DFT results

Cu2TiTe3 in C2/m | r2SCAN+rVV10 | cell volume V (24 atoms) 555.4 Å³
Ta3MoSe6Te2 in Pmm2 | rev-vdW-DF2 | unit cell volume 275.5 Å³ | number of formula units Z 1
hexagonal Zr<sub>5</sub>Ge<sub>3</sub>B in #193 | r2SCAN | unit cell volume 324.7 Å³ | number of formula units Z 2
hexagonal SrRuO<sub>5</sub> in #181 | r2SCAN+U | conventional cell volume (42 atoms) 714.4 Å³ | volume per atom 17.01 Å³
rhombohedral PbHgSe<sub>2</sub> in #166 | SevenNet-l3i5 (machine-learned potential) | volume of the unit cell (hexagonal axes, 12 atoms) 324.4 Å³
orthorhombic AuSn<sub>4</sub> in #68 | LDA | unit cell volume 481.9 Å³ | number of formula units Z 4
RbTbMo2O8 in P-3m1 | r2SCAN | unit cell volume 239.6 Å³ | number of formula units Z 1 | volume per atom 19.97 Å³
Ag2CdGeS2Se2 in Fmm2 | r2SCAN | cell volume V 789.1 Å³ | number of formula units Z 4 | volume per atom 24.66 Å³
trigonal W<sub>4</sub>Se<sub>5</sub>Te<sub>3</sub> in #156 | rVV10 | cell volume (12 atoms) 278.7 Å³ | volume per atom 23.23 Å³
tetragonal Ti<sub>3</sub>Ni<sub>4</sub>Ga in #123 | r2SCAN | conventional cell volume (Z = 1) 103.8 Å³
rhombohedral Zr<sub>3</sub>N<sub>4</sub> in #166 | BEEF-vdW | volume of the unit cell (hexagonal axes, Z = 3) 262.4 Å³
Na2CoTiO4 in Imma | r2SCAN | volume of the unit cell 334.1 Å³ | number of formula units Z 4 | volume per atom 10.44 Å³
orthorhombic Ta<sub>3</sub>Ru<sub>12</sub>Ga<sub>10</sub>Ge in #38 | r2SCAN | volume of the conventional unit cell (52 atoms) 732.7 Å³
pyrite-type CdO<sub>2</sub> | MACE-MPA-0 (machine-learned potential) | volume of the conventional unit cell (Z = 4) 155.6 Å³
orthorhombic CdHg<sub>4</sub>STe<sub>4</sub> in #44 | PBE | cell volume V (20 atoms) 686.6 Å³
trigonal Ba<sub>2</sub>CN<sub>2</sub>F<sub>2</sub> in #164 | revTPSS | cell volume V 141.7 Å³ | number of formula units Z 1
tetragonal Ti<sub>3</sub>Ag<sub>2</sub>Al in #123 | EAM (force field) | unit cell volume (6 atoms) 105.7 Å³
2H-WSe<sub>2</sub> | LDA | conventional cell volume 117.0 Å³ | number of formula units Z 2 | volume per atom 19.50 Å³
orthorhombic BaAg<sub>2</sub>GeSe<sub>2</sub>Te<sub>2</sub> in #42 | HSE06 | unit cell volume 961.7 Å³ | number of atoms in the cell 32
monoclinic NaTlCuI<sub>3</sub> in #11 | r2SCAN+rVV10 | unit cell volume 403.8 Å³ | number of formula units Z 2
tetragonal GeSi<sub>2</sub> in #119 | LDA | unit cell volume (Z = 4) 244.1 Å³
orthorhombic CaPoO<sub>3</sub> in #33 | r2SCAN | unit-cell volume (20 atoms) 303.4 Å³
tetragonal Al<sub>2</sub>Sn in #139 | PET-OMAD-S (machine-learned potential) (remark: doubtful: it relaxed to a cell whose proportions differ from the given one's by over 8%) | cell volume V 119.2 Å³ | number of atoms in the cell 6
tetragonal PbAs<sub>2</sub>Sb<sub>2</sub>O<sub>9</sub> in #139 | PBE | volume of the conventional unit cell (Z = 2) 431.2 Å³
monoclinic NiAg<sub>2</sub>CuIr<sub>3</sub> in #8 | HSE06 | cell volume (Z = 2) 196.9 Å³ | volume per atom 14.07 Å³
rhombohedral MgZn<sub>2</sub>Cr<sub>3</sub>O<sub>8</sub> in #166 | r2SCAN+U | unit-cell volume (hexagonal axes, Z = 3) 431.3 Å³
orthorhombic Sc<sub>3</sub>InN<sub>4</sub> in #65 | PET-OMAD-S (machine-learned potential) | volume of the conventional unit cell (16 atoms) 183.9 Å³
tetragonal Fe<sub>2</sub>CoPd<sub>2</sub>Ni in #99 | HSE06 | volume of the conventional unit cell 79.86 Å³ | number of atoms in the cell 6
monoclinic BaPbHf<sub>2</sub>O<sub>6</sub> in #8 | PBEsol (remark: doubtful: it relaxed to a cell whose proportions differ from the given one's by over 8%) | cell volume V 285.7 Å³ | number of formula units Z 2 | volume per atom 14.28 Å³
hexagonal TaTi<sub>3</sub>Cu<sub>3</sub> in #183 | PET-OMAD-S (machine-learned potential) | volume of the conventional unit cell 100.1 Å³ | number of atoms in the cell 7 | volume per atom 14.30 Å³
HfTi3C4 in Pm-3m | PBE | cell volume 86.98 Å³ | number of formula units Z 1
tetragonal Cd<sub>4</sub>SnS<sub>5</sub> in #139 | PBEsol | cell volume V (Z = 2) 407.8 Å³